r2SCAN meta-GGA predicts that Sr2Zn3AlSn4 (#115) has an interband ε2 (0.5 eV) of 24, an interband ε2 (0.75 eV) of 14, an interband ε2 (1 eV) of 15, an interband ε2 (1.25 eV) of 15, an interband ε2 (1.5 eV) of 16 and an interband ε2 (2 eV) of 26.
r2SCAN meta-GGA gives CaLa4Al2 (#166) an interband ε2 (0.5 eV) of 46, an interband ε2 (0.75 eV) of 37, an interband ε2 (1 eV) of 31, an interband ε2 (1.25 eV) of 31, an interband ε2 (1.5 eV) of 30 and an interband ε2 (2 eV) of 23.
r2SCAN meta-GGA gives Ti2V2Ga3 (Cmmm) an interband ε2 (3 eV) of 15 and an interband ε2 (5 eV) of 12.
r2SCAN meta-GGA gives Sr2MgIr3Sn4 (#115) an interband ε2 (3 eV) of 7.6 and an interband ε2 (5 eV) of 6.3.
r2SCAN meta-GGA gives NaTl (#194) an interband ε2 (3 eV) of 7.5 and an interband ε2 (5 eV) of 2.6.
r2SCAN meta-GGA gives SrMg9In3 (#12) an interband ε2 (0.5 eV) of 125, an interband ε2 (0.75 eV) of 85, an interband ε2 (1 eV) of 55, an interband ε2 (1.25 eV) of 47, an interband ε2 (1.5 eV) of 37 and an interband ε2 (2 eV) of 20.
r2SCAN meta-GGA gives Zr2GaSn (#11) an interband ε2 (0.5 eV) of 23, an interband ε2 (0.75 eV) of 26, an interband ε2 (1 eV) of 26, an interband ε2 (1.25 eV) of 21, an interband ε2 (1.5 eV) of 21 and an interband ε2 (2 eV) of 17.
r2SCAN meta-GGA gives Sc5CS4 (#139) an interband ε2 (3 eV) of 4.7 and an interband ε2 (5 eV) of 6.6.
r²SCAN+U gives Sr2MnFeO6 (#225) an interband ε2 (0.5 eV) of 16, an interband ε2 (0.75 eV) of 5.0, an interband ε2 (1 eV) of 2.4, an interband ε2 (1.25 eV) of 2.5, an interband ε2 (1.5 eV) of 1.7 and an interband ε2 (2 eV) of 1.1.
r2SCAN meta-GGA predicts that Ag2Au2In (#15) has an interband ε2 (3 eV) of 5.6 and an interband ε2 (5 eV) of 3.9.
r2SCAN meta-GGA predicts that Ca2AuGa (P21/m) has an interband ε2 (3 eV) of 4.0 and an interband ε2 (5 eV) of 4.9.
r2SCAN meta-GGA predicts that ScNi4Sn6 (#121) has an interband ε2 (3 eV) of 16 and an interband ε2 (5 eV) of 9.1.
r2SCAN meta-GGA predicts that C15 NaAu2 has an interband ε2 (3 eV) of 7.5 and an interband ε2 (5 eV) of 3.6.
r2SCAN meta-GGA gives Sc5Ir4Zn (P4/mmm) an interband ε2 (0.5 eV) of 51, an interband ε2 (0.75 eV) of 57, an interband ε2 (1 eV) of 73, an interband ε2 (1.25 eV) of 43, an interband ε2 (1.5 eV) of 29 and an interband ε2 (2 eV) of 13.
r2SCAN meta-GGA gives Sr2IrAu3Ge4 (#115) an interband ε2 (0.5 eV) of 47, an interband ε2 (0.75 eV) of 43, an interband ε2 (1 eV) of 31, an interband ε2 (1.25 eV) of 27, an interband ε2 (1.5 eV) of 17 and an interband ε2 (2 eV) of 10.
r2SCAN meta-GGA predicts that Pd3Cu2Zn4 (C2/m) has an interband ε2 (3 eV) of 6.7 and an interband ε2 (5 eV) of 6.3.
r2SCAN meta-GGA gives W2Ni5Pt5 (C2/m) an interband ε2 (0.5 eV) of 91, an interband ε2 (0.75 eV) of 69, an interband ε2 (1 eV) of 65, an interband ε2 (1.25 eV) of 54, an interband ε2 (1.5 eV) of 48 and an interband ε2 (2 eV) of 42.
r2SCAN meta-GGA predicts that Sc4RhPt3 (#123) has an interband ε2 (0.5 eV) of 33, an interband ε2 (0.75 eV) of 15, an interband ε2 (1 eV) of 9.8, an interband ε2 (1.25 eV) of 6.9, an interband ε2 (1.5 eV) of 6.4 and an interband ε2 (2 eV) of 6.4.
r2SCAN meta-GGA gives Ta4Nb3Fe (#123) an interband ε2 (3 eV) of 16 and an interband ε2 (5 eV) of 17.
r2SCAN meta-GGA predicts that YMg3Ru (#11) has an interband ε2 (3 eV) of 11 and an interband ε2 (5 eV) of 4.2.
r²SCAN+rVV10 predicts that Sc4SnSbTe2 (#10) has an interband ε2 (3 eV) of 10 and an interband ε2 (5 eV) of 7.6.
r2SCAN meta-GGA gives Nb3SiB (#63) an interband ε2 (3 eV) of 17 and an interband ε2 (5 eV) of 11.
r2SCAN meta-GGA gives YMg2Ni (Cmcm) an interband ε2 (0.5 eV) of 89, an interband ε2 (0.75 eV) of 55, an interband ε2 (1 eV) of 30, an interband ε2 (1.25 eV) of 24, an interband ε2 (1.5 eV) of 23 and an interband ε2 (2 eV) of 22.
r2SCAN meta-GGA gives Ba3Pd2Au3 (#63) an interband ε2 (0.5 eV) of 46, an interband ε2 (0.75 eV) of 29, an interband ε2 (1 eV) of 18, an interband ε2 (1.25 eV) of 14, an interband ε2 (1.5 eV) of 13 and an interband ε2 (2 eV) of 9.7.
r2SCAN meta-GGA gives Rh2MnIn (#123) an interband ε2 (0.5 eV) of 30, an interband ε2 (0.75 eV) of 25, an interband ε2 (1 eV) of 24, an interband ε2 (1.25 eV) of 25, an interband ε2 (1.5 eV) of 23 and an interband ε2 (2 eV) of 19.
r2SCAN meta-GGA predicts that SrCuP2 (#42) has an interband ε2 (3 eV) of 6.6 and an interband ε2 (5 eV) of 11.
r2SCAN meta-GGA gives SrMg5Ag2 (Immm) an interband ε2 (0.5 eV) of 106, an interband ε2 (0.75 eV) of 55, an interband ε2 (1 eV) of 25, an interband ε2 (1.25 eV) of 16, an interband ε2 (1.5 eV) of 14 and an interband ε2 (2 eV) of 9.6.
r²SCAN+rVV10 predicts that Ba3Pt2Sb4 (#12) has an interband ε2 (3 eV) of 9.4 and an interband ε2 (5 eV) of 6.8.
r2SCAN meta-GGA predicts that Hf3Zr5N8 (#166) has an interband ε2 (0.5 eV) of 86, an interband ε2 (0.75 eV) of 20, an interband ε2 (1 eV) of 8.0, an interband ε2 (1.25 eV) of 4.1, an interband ε2 (1.5 eV) of 2.3 and an interband ε2 (2 eV) of 1.1.
r2SCAN meta-GGA gives Ti2VCu (#123) an interband ε2 (3 eV) of 17 and an interband ε2 (5 eV) of 8.5.
r2SCAN meta-GGA predicts that Ca2Pt3AuZn4 (#115) has an interband ε2 (0.5 eV) of 67, an interband ε2 (0.75 eV) of 65, an interband ε2 (1 eV) of 45, an interband ε2 (1.25 eV) of 28, an interband ε2 (1.5 eV) of 21 and an interband ε2 (2 eV) of 17.
r2SCAN meta-GGA gives PdPt4Ag (P4/mmm) an interband ε2 (0.5 eV) of 156, an interband ε2 (0.75 eV) of 84, an interband ε2 (1 eV) of 55, an interband ε2 (1.25 eV) of 41, an interband ε2 (1.5 eV) of 33 and an interband ε2 (2 eV) of 19.